crystal & space group & functional & remark & RPBE Ead(OH) [eV] \\
\hline
Ti4ZnGa3 & Fmmm & RPBE & −1.63 eV and −1.84 eV on other faces & -0.999 \\